NaCaLuF6 [Imm2, no. 44] by DD-r2SCANH with spin-orbit coupling → computed band gap 12.42 eV
Sc6Ni2Pt [Immm, no. 71] by DFT (r2SCAN) → abs. cross section per particle volume (small sphere in water, 400–700 nm) 18 μm²/μm³, abs. cross section per particle volume (small sphere in water, 700–1350 nm) 5.1 μm²/μm³
BaCa2BiAs [P4mm, no. 99] by r2SCAN shifted to the HSE06 gap + SOC → static index of refraction (electronic only) 2.73, ion-clamped dielectric constant 7.46, refractive index at a wavelength of 589 nm 3.69, optical anisotropy Δn in the long-wavelength limit 0.075, birefringence (λ = 589 nm) 0.426, energy at which direct absorption first reaches 1 per micrometre 1.59 eV
Na2FeInO4 [P2/m, no. 10] by r2SCAN+U → antiferromagnetic ordering temperature 13 K, magnetic transition temperature (MFA) 34 K, ΘCW -3.5 K, total magnon bandwidth W_mag 7.8 meV, maximum magnon velocity 1.5 km s⁻¹
Zn2MoO4(SeO3) [P21, no. 4] by DFT (r2SCAN) (remark: signs depend on the cell's orientation) → electronic contribution to the Pockels coefficient r32 0.25 pm/V, electronic contribution to the Pockels coefficient r43 0.25 pm/V, electronic contribution to the Pockels coefficient r52 -0.10 pm/V, electronic contribution to the Pockels coefficient r41 -0.10 pm/V, electronic contribution to the Pockels coefficient r12 0.34 pm/V, electronic contribution to the Pockels coefficient r63 -0.10 pm/V
Cu2MgSbSe4 [I-42m, no. 121] by r2SCAN+rVV10 → nearest-neighbour Cu–Se distance 2.41 Å, nearest-neighbour Mg–Se distance 2.57 Å, nearest-neighbour Sb–Se distance 2.69 Å
CaIn2S4 [Imma, no. 74] by hybrid DFT (HSE06) → computed smallest direct band-gap energy Eg,dir 1.38 eV, computed band gap including spin-orbit coupling 1.38 eV [observed: CaIn2S4 (Fd-3m): optical gap 2.03 eV (powder, direct, hydrothermal microspheres, UV-Vis DRS Tauc plot)]
In2S2Te [R3m, no. 160] by rVV10 → volume per atom 26.1 Å³/atom
CsRbCeBr6 [P-31c] by r2SCAN+rVV10 → energy above the ground-state hull 76 meV/atom, cohesive energy 3.53 eV per atom, mass per unit volume 3.55 g/cc
CaCoNiB2 [I-4m2, no. 119] by DFT (r2SCAN) → electric field gradient (EFG) Vzz at boron nuclei 0.87 ×10²¹ V/m², (Vxx − Vyy)/Vzz at the B site 0.42, absolute value of the nuclear quadrupole coupling constant of boron 0.856 MHz, B NQR frequency ν_NQR (highest line) 0.440 MHz
PrSi [Pnma, no. 62], (210) surface by DFT (r2SCAN) → work function Φ 3.34 eV
BaLa(BO3)2 [R-3, no. 148] by DFT (r2SCAN) → modulus of rigidity (G) 20.8 GPa, tensile modulus 57.1 GPa, Poisson's ratio 0.37, mass per unit volume 4.18 g/cc, inverse volume compressibility 71.6 GPa, universal anisotropy index (5G_V/GR + KV/KR − 6) 2.3
Ba2Pt3O8 [C2/m, no. 12] by r2SCAN + SOC (remark: The undoped crystal's own electrons and holes change the coefficient by 10 μV/K or more up to 10¹⁸ per cm³ at 900 K, and the second set's often at heavier doping and lower temperature too. Those values hang on the gap, and on giving electrons and holes the same relaxation time. r2SCAN usually makes a gap too narrow. HSE06 gives these bands a gap of 2.56 eV) → Seebeck coefficient S of the undoped material in its most conductive direction at 600 K 692 uV/K, Seebeck coefficient S of the undoped material in its most conductive direction at 900 K 477 uV/K, intrinsic S at T = 600 K along the principal axis with the second-largest σ -15 uV/K, intrinsic S at T = 900 K along the principal axis with the second-largest σ 88 uV/K, thermoelectric power of the undoped crystal along its least conducting principal axis at 600 K 304 uV/K, thermoelectric power of the undoped crystal along its least conducting principal axis at 900 K 245 uV/K
ordered Sn0.3Si0.7 [I-4m2, no. 119], uniaxial strain ε = -3% along [110] by DFT-PBEsol (remark: doubtful: the average over energy may be far from the value at the Fermi level itself, and can even change the other way) → DOS within ~0.2 eV of EF 0.187 states/eV per atom
TmCoH3 [Cmcm, no. 63] by DFT (r2SCAN) → formation energy per atom -0.57 eV per atom
Ca2NbMoO6 [P21/c], at 300 K by r2SCAN+U → 50% thermal conductivity accumulation frequency 79 cm⁻¹, 90% thermal conductivity accumulation frequency 219 cm⁻¹
Na4(O2)3 [Cc, no. 9] by hybrid DFT (HSE06) → max abs(m) in O atomic spheres 0.29 μB
Cu2B2Se3S [C2] by r2SCAN shifted to the HSE06 gap → computed blueshift of the absorption onset from the bandgap 0.71 eV, energy at which direct absorption first reaches 10 per micrometre 3.50 eV, α_dir(589 nm) 0.00 per μm, maximum theoretical PV efficiency for a 0.5-micrometer-thick absorber (direct absorption only) 3.4 %
C2BrNO [P-1, no. 2], P = 4.5 GPa by rVV10 → lowest q = 0 optical phonon frequency ν_opt (minus sign if imaginary) 56.73 cm⁻¹
Rb2NaAl6F21 [C2, no. 5], F interstitial by r2SCAN with HSE06 band edges (remark: By its imaginary polar vibration the perfect crystal would distort at 0 K, and these numbers are for the undistorted form) → number of unpaired electrons (q = +1) 0.00, number of unpaired electrons (q = 0) 1, number of unpaired electrons (q = -1) 0.00
Sc2MnRh3 [P-3m1, no. 164], (11-20) surface, 8.8 Å thin film by DFT (r2SCAN) → work function Φ 4.11 eV
Cs3SO4H [P-43m, no. 215] by AM05 → lowest q = 0 optical phonon frequency ν_opt (minus sign if imaginary) 24.76 cm⁻¹
ZrPtS2Se2 [P-3m1, no. 164] by r2SCAN+D3(BJ) → computed minimum vertical band gap 0.942 eV
VIr4Ga3 [I4/mmm, no. 139] by DFT (r2SCAN) → incompressibility 253 GPa
ScAlTeO6 [P-31c, no. 163], (0001) surface, top layer half a plane of Sc, then 3 O by DFT (r2SCAN) → occupied surface-state level above the bulk VBM 0.73 eV, tensile surface stress τ averaged over in-plane directions -5.9 N/m
Sr2ZnBiAs [Cmc21, no. 36], at a temperature of 300 K by r2SCAN+rVV10 → intragrain lattice thermal conductivity along a for a grain size of 100 nm 1.6 W/(m K), single-grain lattice thermal conductivity κl (b axis, 100 nm grain) 0.66 W/(m K), phonon thermal conductivity in the c direction inside one 100 nm grain 0.89 W/(m K)
Mg4Sb2O [I4/mmm, no. 139] by DFT (r2SCAN) → strongest IR peak position 348 cm⁻¹, intensity of the strongest infrared line 1721 km/mol, infrared intensity sum 5930 km/mol, maximum polar-mode LO frequency ωLO 429 cm⁻¹
CaCoN [P42/mmc, no. 131], double counting: fixed, bands: pbesol, kelvin: 600 by PBEsol+DMFT at 600 K with no U on the anions and a fixed double counting → magnetic-ion share of the DMFT DOS at the gap edge where that share is smaller (0 if gapless or if a wide band sets the gap) 0.00 %
Ba6Bi3Sb [P21/c, no. 14] by r2SCAN shifted to the HSE06 gap + SOC → real part of the refractive index for E ∥ b at 589 nm 3.27, refractive index at 589 nm for light polarized at 11° to a 3.23, principal index of refraction at λ = 589 nm with vibration direction 47° from c 3.46
CaMgF4 [C2/c, no. 15] by DFT (r2SCAN) → square root of the per-axis mean-square displacement (MSD) of Ca at 298 K 0.081 Å, square root of the per-axis mean-square displacement (MSD) of Mg at 298 K 0.083 Å, square root of the per-axis mean-square displacement (MSD) of F at 298 K 0.099 Å
Cs2NbI2Br4 [I4/mmm, no. 139] by r2SCAN+rVV10 → electron mass m* in the basal (ab) plane 2.5 mₑ, electron mass parallel to the c-axis 1.3 mₑ
Rb3AuO(110)/BaSrTi2O6(100) [perovskite (110)] interface by r2SCAN+rVV10 with HSE06 band edges → ΔEv (Rb3AuO relative to BaSrTi2O6) 2.65 eV, ΔEc (Rb3AuO relative to BaSrTi2O6) 0.316 eV